[r²SCAN] antiperovskite Ni3CdC: density = 8.92 g/cm³, energy above competing phases = 27 meV/atom, cohesive energy = 4.51 eV/atom, states at Fermi level = 0.88 per eV per atom
[r2SCAN+rVV10] Li4Sc5Po6Te4 (#164): density = 6.37 g/cm³, energy above competing phases = 37 meV/atom, cohesive energy = 3.91 eV/atom, states at Fermi level = 0.15 per eV per atom